According to r²SCAN, AgGaAl4 (space group P2/c) has a reflectance (450 nm) of 88 %, a reflectance (550 nm) of 87 %, a reflectance (633 nm) of 87 % and a reflectance (650 nm) of 86 %. According to r²SCAN, SrRuGe3 (space group I4mm) has a reflectance (450 nm) of 42 %, a reflectance (550 nm) of 57 %, a reflectance (633 nm) of 62 % and a reflectance (650 nm) of 63 %. At the r²SCAN level, Ca4Ni2Zn3 (space group C2/m) shows a reflectance (450 nm) of 54 %, a reflectance (550 nm) of 53 %, a reflectance (633 nm) of 60 % and a reflectance (650 nm) of 61 %. At the r2SCAN+rVV10 level, ordered Sc2Te2.5Se0.5 (space group C2/m) shows a reflectance (450 nm) of 31 %, a reflectance (550 nm) of 42 %, a reflectance (633 nm) of 43 % and a reflectance (650 nm) of 42 %. According to r²SCAN, Sc3Au2Zn7 (space group R-3m) has a reflectance (450 nm) of 43 %, a reflectance (550 nm) of 44 %, a reflectance (633 nm) of 55 % and a reflectance (650 nm) of 59 %. At the r²SCAN level, LaMgRh2 (space group P4/mmm) shows a reflectance (450 nm) of 49 %, a reflectance (550 nm) of 56 %, a reflectance (633 nm) of 56 % and a reflectance (650 nm) of 55 %. At the r²SCAN level, NiCu4Au2 (space group I4/mmm) shows a reflectance (450 nm) of 61 %, a reflectance (550 nm) of 63 %, a reflectance (633 nm) of 63 % and a reflectance (650 nm) of 62 %. At the r²SCAN level, Y4AgZnAl2 (space group R-3m) shows a reflectance (450 nm) of 51 %, a reflectance (550 nm) of 50 %, a reflectance (633 nm) of 54 % and a reflectance (650 nm) of 54 %. According to r²SCAN, AcPt2Si2 (space group P4/nmm) has a reflectance (450 nm) of 33 %, a reflectance (550 nm) of 46 %, a reflectance (633 nm) of 51 % and a reflectance (650 nm) of 52 %. According to r²SCAN, Y5As4Se (space group Immm) has a reflectance (450 nm) of 35 %, a reflectance (550 nm) of 33 %, a reflectance (633 nm) of 31 % and a reflectance (650 nm) of 31 %. At the r²SCAN level, YPtGe (space group Pnma) shows a reflectance (450 nm) of 38 %, a reflectance (550 nm) of 43 %, a reflectance (633 nm) of 43 % and a reflectance (650 nm) of 43 %. At the r2SCAN+rVV10 level, Y5SbTe4 (space group I4/mmm) shows a reflectance (450 nm) of 23 %, a reflectance (550 nm) of 21 %, a reflectance (633 nm) of 24 % and a reflectance (650 nm) of 26 %. According to r²SCAN, LaBe3P3 (space group Pnma) has a reflectance (450 nm) of 42 %, a reflectance (550 nm) of 38 %, a reflectance (633 nm) of 36 % and a reflectance (650 nm) of 35 %. According to r²SCAN, Nb3V2Rh (space group Cmmm) has a reflectance (450 nm) of 57 %, a reflectance (550 nm) of 60 %, a reflectance (633 nm) of 64 % and a reflectance (650 nm) of 65 %. According to r²SCAN, D022 TiAl3 (space group I4/mmm) has a reflectance (450 nm) of 53 %, a reflectance (550 nm) of 58 %, a reflectance (633 nm) of 50 % and a reflectance (650 nm) of 50 %. At the r²SCAN level, Ti3MnRh2Al3 (space group P-62m) shows a reflectance (450 nm) of 52 %, a reflectance (550 nm) of 58 %, a reflectance (633 nm) of 56 % and a reflectance (650 nm) of 55 %.